orthorhombic Na₂PtS₂ (Cmc2₁, #36), free holes; HSE06 with spin–orbit coupling; S (300 K, doping 1e+18 cm⁻³): 705 μV/K; S (300 K, doping 1e+19 cm⁻³): 507 μV/K; S (300 K, doping 1e+20 cm⁻³): 311 μV/K; S (300 K, doping 1e+21 cm⁻³): 131 μV/K
SrCaMgAs2 (Cmc21), electrons; r2SCAN with spin–orbit coupling; S (300 K, doping 1e+18 cm⁻³): -396 μV/K; S (300 K, doping 1e+19 cm⁻³): -206 μV/K; S (300 K, doping 1e+20 cm⁻³): -65 μV/K
orthorhombic AgInTe₂ (Pna2₁, #33), free holes; r2SCAN with spin–orbit coupling (remark: The undoped crystal's own electrons and holes change the coefficient by 10 μV/K or more up to 10¹⁸ per cm³ at 600 K and up to 10¹⁹ at 900 K, and the second set's often at heavier doping and lower temperature too. Those values, of which some even have their sign reversed, hang on the gap, and on giving electrons and holes the same relaxation time. r2SCAN usually makes a gap too narrow. HSE06 gives these bands a gap of 0.85 eV); S (300 K, doping 1e+18 cm⁻³): 420 μV/K; S (300 K, doping 1e+19 cm⁻³): 241 μV/K; S (300 K, doping 1e+20 cm⁻³): 107 μV/K; S (300 K, doping 1e+21 cm⁻³): 24 μV/K
monoclinic InSb₂S₄Cl (C2/m, #12), free holes; r2SCAN with spin–orbit coupling; S (300 K, doping 1e+18 cm⁻³): 585 μV/K; S (300 K, doping 1e+19 cm⁻³): 388 μV/K; S (300 K, doping 1e+20 cm⁻³): 204 μV/K; S (300 K, doping 1e+21 cm⁻³): 75 μV/K
monoclinic Hf₂TiS₆ (C2/m, #12), free holes; HSE06 with spin–orbit coupling; S (300 K, doping 1e+18 cm⁻³): 583 μV/K; S (300 K, doping 1e+19 cm⁻³): 385 μV/K; S (300 K, doping 1e+20 cm⁻³): 190 μV/K; S (300 K, doping 1e+21 cm⁻³): 51 μV/K
rhombohedral BaSnF₆ (R3̄, #148), mobile electrons; HSE06 with spin–orbit coupling; S (300 K, doping 1e+18 cm⁻³): -431 μV/K; S (300 K, doping 1e+19 cm⁻³): -238 μV/K; S (300 K, doping 1e+20 cm⁻³): -83 μV/K
tetragonal ordered Cd₀.₂₅Zn₀.₇₅Se (P4̄m2, #115), free holes; r2SCAN with spin–orbit coupling; S (300 K, doping 1e+18 cm⁻³): 479 μV/K; S (300 K, doping 1e+19 cm⁻³): 292 μV/K; S (300 K, doping 1e+20 cm⁻³): 141 μV/K; S (300 K, doping 1e+21 cm⁻³): 36 μV/K
CdZn4Te4Se (Imm2), holes; r2SCAN with spin–orbit coupling; S (300 K, doping 1e+18 cm⁻³): 429 μV/K; S (300 K, doping 1e+19 cm⁻³): 247 μV/K; S (300 K, doping 1e+20 cm⁻³): 109 μV/K; S (300 K, doping 1e+21 cm⁻³): 28 μV/K
orthorhombic Ca₂InAlS₅ (Cmc2₁, #36), free holes; r2SCAN with spin–orbit coupling; S (300 K, doping 1e+18 cm⁻³): 647 μV/K; S (300 K, doping 1e+19 cm⁻³): 449 μV/K; S (300 K, doping 1e+20 cm⁻³): 256 μV/K
monoclinic Ta₂NiSe₇ (C2/m, #12), free holes; HSE06 with spin–orbit coupling; S (300 K, doping 1e+18 cm⁻³): -7 μV/K; S (300 K, doping 1e+19 cm⁻³): -7 μV/K; S (300 K, doping 1e+20 cm⁻³): -5 μV/K; S (300 K, doping 1e+21 cm⁻³): 31 μV/K
orthorhombic YPdAs (Pnma, #62), mobile electrons; r2SCAN with spin–orbit coupling (remark: The undoped crystal's own electrons and holes change the coefficient by 10 μV/K or more up to 10¹⁹ per cm³ at 300 K, up to 10²⁰ at 600 K and up to 10²⁰ at 900 K, and the second set's often at heavier doping and lower temperature too. Those values hang on the gap, and on giving electrons and holes the same relaxation time. r2SCAN can close a real gap. HSE06 gives these bands a gap of 0.02 eV); S (300 K, doping 1e+18 cm⁻³): -1 μV/K; S (300 K, doping 1e+19 cm⁻³): -72 μV/K; S (300 K, doping 1e+20 cm⁻³): -128 μV/K; S (300 K, doping 1e+21 cm⁻³): -49 μV/K
orthorhombic Ag₂GeTe₂S (Cmc2₁, #36), mobile electrons; r2SCAN with spin–orbit coupling (remark: The undoped crystal's own electrons and holes change the coefficient by 10 μV/K or more up to 10¹⁹ per cm³ at 600 K and up to 10²⁰ at 900 K, and the second set's often at heavier doping and lower temperature too. Those values hang on the gap, and on giving electrons and holes the same relaxation time. r2SCAN usually makes a gap too narrow. HSE06 gives these bands a gap of 0.62 eV); S (300 K, doping 1e+18 cm⁻³): -226 μV/K; S (300 K, doping 1e+19 cm⁻³): -89 μV/K; S (300 K, doping 1e+20 cm⁻³): -89 μV/K; S (300 K, doping 1e+21 cm⁻³): -49 μV/K
monoclinic Ca₂Ti₂SnO₈ (C2/m, #12), mobile electrons; HSE06 with spin–orbit coupling; S (300 K, doping 1e+18 cm⁻³): -683 μV/K; S (300 K, doping 1e+19 cm⁻³): -485 μV/K; S (300 K, doping 1e+20 cm⁻³): -290 μV/K; S (300 K, doping 1e+21 cm⁻³): -114 μV/K
hexagonal ZrO, mobile electrons; HSE06 with spin–orbit coupling; S (300 K, doping 1e+18 cm⁻³): -12 μV/K; S (300 K, doping 1e+19 cm⁻³): -25 μV/K; S (300 K, doping 1e+20 cm⁻³): -25 μV/K
tetragonal CsAs₄F₁₃ (I4̄, #82), free holes; r2SCAN with spin–orbit coupling (remark: The holes are so heavy that they may hop rather than move in bands, which the calculation assumes); S (300 K, doping 1e+18 cm⁻³): 726 μV/K; S (300 K, doping 1e+19 cm⁻³): 528 μV/K; S (300 K, doping 1e+20 cm⁻³): 330 μV/K; S (300 K, doping 1e+21 cm⁻³): 138 μV/K
tetragonal LiBiPd₂O₄ (P4/nmm, #129), mobile electrons; HSE06 with spin–orbit coupling; S (300 K, doping 1e+18 cm⁻³): -466 μV/K; S (300 K, doping 1e+19 cm⁻³): -271 μV/K; S (300 K, doping 1e+20 cm⁻³): -105 μV/K; S (300 K, doping 1e+21 cm⁻³): -30 μV/K